Calculated properties

1. ZrWN (P3m1): GGA-PBEsol D$_{calc}$ 11.67 g cm⁻³, mean distance to the closest neighbouring atom 2.153 Å, length of lattice vector a 3.131 Å, cell length c 4.843 Å, average N-site bond length (6 nearest neighbors) 2.171 Å
2. Rb$_{2}$Sn$_{2}$O$_{3}$ (R$\bar{3}$m): r2SCAN+rVV10 D$_{calc}$ 4.78 g cm⁻³, energy above the convex hull of competing phases -58 meV atom⁻¹, E$_{coh}$ 4.07 eV per atom
3. rubidium tin triiodide (Pnma): r²SCAN D$_{calc}$ 4.33 g cm⁻³, energy above the convex hull of competing phases 8 meV atom⁻¹, E$_{coh}$ 2.58 eV per atom
4. Mg$_{3}$HfB$_{4}$ (P$\bar{6}$m2): r²SCAN D$_{calc}$ 4.76 g cm⁻³, energy above the convex hull of competing phases 40 meV atom⁻¹, E$_{coh}$ 4.96 eV per atom, electronic density of states at the Fermi level N(E$_{F}$) 0.18 per eV per atom
5. Rb$_{2}$Sr$_{2}$NF$_{3}$ (R$\bar{3}$m): r2SCAN+rVV10 D$_{calc}$ 4.34 g cm⁻³, energy above the convex hull of competing phases 24 meV atom⁻¹, E$_{coh}$ 4.14 eV per atom
6. V$_{2}$Ni$_{4}$Pt$_{3}$Sn (C2/m): GGA-PBE D$_{calc}$ 12.58 g cm⁻³, energy above the convex hull of competing phases 63 meV atom⁻¹, E$_{coh}$ 5.28 eV per atom, electronic density of states at the Fermi level N(E$_{F}$) 0.67 per eV per atom
7. La$_{2}$Nb$_{2}$As$_{2}$O$_{3}$ (I4/mmm): r²SCAN D$_{calc}$ 6.68 g cm⁻³, E$_{coh}$ 6.21 eV per atom, electronic density of states at the Fermi level N(E$_{F}$) 0.347 per eV per atom
8. antiperovskite Sm$_{3}$SnC: r²SCAN D$_{calc}$ 7.65 g cm⁻³, energy above the convex hull of competing phases -72 meV atom⁻¹, electronic density of states at the Fermi level N(E$_{F}$) 0.39 per eV per atom
9. Nb3O7Cl (Pnma): r²SCAN D$_{calc}$ 4.31 g cm⁻³, energy above the convex hull of competing phases -14 meV atom⁻¹, E$_{coh}$ 6.44 eV per atom
10. MgLiBi (F$\bar{4}$3m): GGA-PBEsol D$_{calc}$ 5.884 g cm⁻³, mean distance to the closest neighbouring atom 2.803 Å, length of lattice vector a 6.473 Å, average Li-site bond length (8 nearest neighbors) 2.803 Å [expt.: a = 6.76 Å (antifluorite type)]
11. CsLi$_{5}$O$_{3}$ (Pmma): GGA-PBE D$_{calc}$ 2.93 g cm⁻³, energy above the convex hull of competing phases 134 meV atom⁻¹, E$_{coh}$ 3.58 eV per atom
12. NaUO2(BO3) (Cm): r2SCAN+rVV10 D$_{calc}$ 5.50 g cm⁻³, energy above the convex hull of competing phases 40 meV atom⁻¹, E$_{coh}$ 6.34 eV per atom [expt.: NaUO2(BO3) (orthorhombic, Pbcm): density 5.5 g/cm³ (X-ray)]
13. ScCo2Ge (Fm-3m): r²SCAN D$_{calc}$ 7.43 g cm⁻³, energy above the convex hull of competing phases 100 meV atom⁻¹, E$_{coh}$ 4.75 eV per atom, electronic density of states at the Fermi level N(E$_{F}$) 0.23 per eV per atom
14. KPd$_{3}$HgSe$_{2}$ (R$\bar{3}$m): r²SCAN D$_{calc}$ 6.93 g cm⁻³, energy above the convex hull of competing phases 41 meV atom⁻¹, E$_{coh}$ 3.22 eV per atom, electronic density of states at the Fermi level N(E$_{F}$) 0.32 per eV per atom
15. Ta$_{2}$Co$_{3}$OsBe$_{2}$ (Pn$\bar{3}$m): r²SCAN D$_{calc}$ 12.44 g cm⁻³, E$_{coh}$ 5.94 eV per atom, electronic density of states at the Fermi level N(E$_{F}$) 0.27 per eV per atom
16. LiVO$_{2}$ (P6$_{3}$mc): r2SCAN+U D$_{calc}$ 3.84 g cm⁻³, energy above the convex hull of competing phases 39 meV atom⁻¹ [expt.: LiVO2 (R-3m): density 4.4 g/cm³]